Computed values

formula & symmetry & functional & result \\
\hline
CdYCsSe$_3$ & Cmcm, No. 63 & r²SCAN+rVV10 & conventional cell volume 745.2 Å³; number of formula units Z 4 \\
ScGa2AlN4 & P3m1 & PBE & volume of the unit cell 97.52 Å³; number of atoms in the cell 8 \\
BaCuAmO2(BO3) & P4bm & r2SCAN & unit cell volume (Z = 2) 226.4 Å³ \\
Al$_2$InSb$_3$ & I$\bar{4}$m2, No. 119 & r2SCAN & conventional cell volume 375.8 Å³; number of atoms in the cell 12 \\
Cd$_3$MgSe$_3$Te & P3m1, No. 156 & PBEsol & unit cell volume 232.7 Å³; number of atoms in the cell 8 \\
InCuAgTe$_3$ & Cm, No. 8 & LDA & unit cell volume 347.6 Å³; number of formula units Z 2; volume per atom 28.97 Å³ \\
SnSi2O6 & C2 & PBEsol & cell volume V 254.7 Å³; number of formula units Z 2 \\
Pt$_2$V & Cmcm, No. 63 & MACE-MPA-0 (machine-learned potential) & unit-cell volume 177.3 Å³; number of atoms in the cell 12 \\
rhombohedral perovskite CuLaO$_3$ & - & r²SCAN+U & unit cell volume (hexagonal axes) 346.2 Å³; number of atoms in the cell 30; volume per atom 11.54 Å³ \\
Hf3RhCo2Al3 & P-62m & r²SCAN+rVV10 & volume of the conventional unit cell 140.6 Å³; number of formula units Z 1 \\
K2HfP2 & Ibam & PBE & unit cell volume (Z = 4) 641.0 Å³; volume per atom 32.05 Å³ \\
C$_2$N$_2$Te$_3$ & Pnma, No. 62 & r²SCAN+rVV10 & volume of the unit cell 707.0 Å³; number of formula units Z 4; volume per atom 25.25 Å³ \\
AlTi$_2$N & P6$_3$/mmc, No. 194 & vdW-DF-cx & conventional cell volume 103.6 Å³; number of atoms in the cell 8; volume per atom 12.95 Å³ \\
CdLi$_2$SiS$_3$Te & Cm, No. 8 & PET-MAD-S 1.6 (machine-learned potential) & volume of the unit cell (Z = 2) 362.6 Å³; volume per atom 22.66 Å³ \\
TlAg$_2$PBr$_6$ & R$\bar{3}$, No. 148 & PBEsol & unit cell volume (hexagonal axes, 30 atoms) 901.1 Å³; volume per atom 30.04 Å³ \\
hcp Re & P6$_3$/mmc, No. 194 & optB88-vdW & unit cell volume 29.90 Å³; number of atoms in the cell 2 \\
Li$_2$Ce$_2$O$_2$TeS & Imma, No. 74 & SOGGA & unit-cell volume 568.2 Å³; number of atoms in the cell 32 \\
CoCu & P4/nmm & MEAM (force field) & cell volume V 92.69 Å³; number of formula units Z 4; volume per atom 11.59 Å³ \\
WTi2VO8 & Pmmm & PBE & volume of the conventional unit cell (12 atoms) 129.7 Å³ \\
HgCdSe$_2$ & P3m1, No. 156 & MACE-MPA-0 (machine-learned potential) & conventional cell volume 122.8 Å³; number of atoms in the cell 4; volume per atom 30.69 Å³ \\
Hf4GaC2Se & P-6m2 & PET-OMAD-S (machine-learned potential) & unit-cell volume 125.6 Å³; number of atoms in the cell 8 \\
Zn$_3$Hg$_2$S$_3$Se$_2$ & R3m, No. 160 & Stillinger-Weber (force field) & cell volume V (hexagonal axes) 686.6 Å³; number of atoms in the cell 30; volume per atom 22.89 Å³ \\
AlSc$_3$N$_2$ & Cmcm, No. 63 & r2SCAN & conventional cell volume 340.3 Å³; number of formula units Z 4 \\
HgIBr & Pnma, No. 62 & rev-vdW-DF2 & unit cell volume (12 atoms) 430.4 Å³ \\